Computed values

We ran r²SCAN+rVV10 on KMg4As3 in R-3m and found that its cell volume (hexagonal axes, Z = 3) is 594.7 Å³.

When Cl₈Rb₂V₃ in #12 is calculated with r²SCAN+U+rVV10, the cell volume is 707.2 Å³ and the number of formula units Z is 2.

We ran r²SCAN on Pb₂Sr in #62 and found that its cell volume is 844.6 Å³ and its number of formula units Z is 8.

We ran revTPSS on C₂HfW in #25 and found that its cell volume is 45.93 Å³ and its number of atoms in the cell is 4.

We ran r²SCAN on PSiTc in #12 and found that its cell volume is 168.5 Å³ and its number of atoms in the cell is 12.

We ran r²SCAN on F₆MgPd in #163 and found that its cell volume is 187.8 Å³, its number of formula units Z is 2 and its volume per atom is 11.74 Å³.

We ran HSE12 on Cr₇V in #123 and found that its cell volume is 89.81 Å³ and its number of formula units Z is 1.

When CaMnPd₆ in #123 is calculated with r²SCAN, the cell volume is 128.0 Å³ and the number of formula units Z is 1.

When GeSc₃ in #86 is calculated with r²SCAN, the cell volume (Z = 8) is 701.4 Å³ and the volume per atom is 21.92 Å³.

When AlPtW₆ in #200 is calculated with HSE, the cell volume (Z = 1) is 123.3 Å³.

When AsLi₆Si in #187 is calculated with r²SCAN+rVV10, the cell volume is 129.8 Å³ and the number of formula units Z is 1.

When GaGeNi₄Zn₂ in #123 is calculated with r²SCAN, the cell volume is 94.16 Å³ and the number of atoms in the cell is 8.

When Ca₂MnO₃ in #71 is calculated with GGA-PBEsol, the cell volume is 149.5 Å³ and the number of formula units Z is 2.

We ran r²SCAN+rVV10 on palladium dioxide in #12 and found that its cell volume (Z = 18) is 596.2 Å³ and its volume per atom is 11.04 Å³.

We ran DFT-LDA on BrKO₃ in #160 and found that its cell volume (hexagonal axes) is 227.5 Å³ and its number of atoms in the cell is 15.

When GeSc₄Se₂Te in #10 is calculated with r²SCAN, the cell volume (8 atoms) is 175.2 Å³.

We ran r²SCAN on BaLaNO in Pca21 and found that its cell volume (Z = 4) is 373.4 Å³.

We ran HSE on ZrTi5W2Zn4 in I4/mmm and found that its cell volume is 390.6 Å³ and its number of formula units Z is 2.

When Se₂Te₄V₃ in #187 is calculated with r²SCAN+rVV10, the cell volume is 223.6 Å³ and the number of formula units Z is 1.

When Ta₃W₂ in #139 is calculated with HSE, the cell volume is 170.6 Å³ and the number of atoms in the cell is 10.

When AgAu₃Cu₂ in #123 is calculated with r²SCAN+rVV10, the cell volume (Z = 1) is 91.22 Å³.

We ran r²SCAN on Ga₂MnNi in #123 and found that its cell volume (4 atoms) is 51.68 Å³ and its volume per atom is 12.92 Å³.

We ran r²SCAN on BaPbSn2 in R-3m and found that its cell volume (hexagonal axes, 36 atoms) is 1180 Å³.

When NiPtSi₂ in #26 is calculated with CHGNet 0.3.0 (machine-learned potential), the cell volume (16 atoms) is 222.1 Å³.